Calculated properties

- rhombohedral ReMnCl6 in R3, rhombohedral, transition: Curie: r²SCAN+U fit to orders, Monte Carlo Curie temperature from energy mapping 130 K
- tetragonal Cr2LiO4 in P4122, tetragonal, transition: Curie: r²SCAN+U fit to orders, Monte Carlo Curie temperature from energy mapping 69 K
- paramontroseite vanadium(IV) oxide: r²SCAN+U fit to orders, Monte Carlo Curie temperature from energy mapping 97 K
- Zn2MnPI3 in Pmm2, transition: Curie: r²SCAN fit to orders, Monte Carlo Curie temperature from energy mapping 401 K
- rhombohedral VFe3O6 in R3, rhombohedral, transition: Curie: r²SCAN+U fit to orders, Monte Carlo Curie temperature from energy mapping 618 K
- triclinic MnCoF6 in P-1, triclinic, transition: Curie: r²SCAN+U fit to orders, Monte Carlo Curie temperature from energy mapping 161 K
- trigonal Cr2Se2BrCl in P3m1, trigonal, transition: Curie: r²SCAN+rVV10 fit to orders, Monte Carlo Curie temperature from energy mapping 269 K
- monoclinic Cr5Mn2O12 in Cc, monoclinic, transition: Curie: r²SCAN+U fit to orders, Monte Carlo Curie temperature from energy mapping 237 K
- orthorhombic vanadium ferrite in Imma, orthorhombic, transition: Curie: r²SCAN+U fit to orders, Monte Carlo Curie temperature from energy mapping 377 K; vs experiment: Fe2VO4 (spinel, Fd-3m): Curie temperature = 440 K
- K3Cr4F12 in P1, transition: Curie: r²SCAN+U fit to orders, Monte Carlo Curie temperature from energy mapping 191 K
- orthorhombic dirubidium chromium tetrachloride in Cmce, orthorhombic: r²SCAN+rVV10 fit to orders, Monte Carlo Curie temperature from energy mapping 207 K; vs experiment: Curie temperature = 52.4 K (orthorhombically distorted K2NiF4 type)
- monoclinic V2O3F in Pc, monoclinic, transition: Curie: PBE+U fit to orders, Monte Carlo Curie temperature from energy mapping 138 K
- triclinic CrCoF6 in P-1, triclinic, transition: Curie: r²SCAN+U fit to orders, Monte Carlo Curie temperature from energy mapping 194 K
- perovskite TiSmO3: r²SCAN fit to orders, Monte Carlo Curie temperature from energy mapping 111 K
- rhombohedral Fe2MnGeO6 in R3, rhombohedral, transition: Curie: r²SCAN+U fit to orders, Monte Carlo Curie temperature from energy mapping 393 K
- Cs3CoFeO5 in Pm, transition: Curie: r²SCAN+U fit to orders, Monte Carlo Curie temperature from energy mapping 482 K